Calculated properties

L12 Fe3Ga, (100) surface plane | r2SCAN | surface energy 2.22 J/m²
orthorhombic ordered Hg0.2Zn0.8S0.6Se0.4 (Imm2), (100) surface plane, 5.9 Å thin film | PBEsol | surface energy 0.45 J/m²
orthorhombic RbMoReO7 (Cmc2_1), (010) surface plane | r2SCAN+U+rVV10 | surface energy 0.24 J/m²
tetragonal Rb2HgSnSe4 (I-42m), (110) surface plane | r2SCAN (remark: may be polar) | surface energy 0.69 J/m²
HgAs2 (P-3m1), (0001) surface, ending in half a plane of Hg over As | r2SCAN+rVV10 | surface energy 0.36 J/m²
LaCuRe2O6 (R32), (01-15) surface | r2SCAN (remark: may be polar) | surface energy 1.05 J/m²
orthorhombic TiIr2 (Cmmm), (010) surface plane, 17.7 Å thin film | r2SCAN | surface energy 3.14 J/m²
TaSn2 (I4/mcm), (101) surface, 4.3 Å film | HSE06 (remark: doubtful: it includes the strain energy of another functional's geometry) | surface energy 1.01 J/m²
orthorhombic Ca2BiVO6 (Cmc2_1), (130) surface plane | r2SCAN | surface energy 0.60 J/m²
orthorhombic TiP2S6 (Fdd2), (100) surface plane, a half-occupied layer of S termination above S, P, a half-occupied layer of S and Ti | r2SCAN | surface energy 0.18 J/m²
rhombohedral In3Al2N4As (R3m), (11-20) surface plane, 3.5 Å thin film | PET-MAD-S 1.6 (machine-learned potential) | surface energy 0.81 J/m²
Nb2SnB (P63/mmc), (10-12) surface | PBEsol | surface energy 2.24 J/m²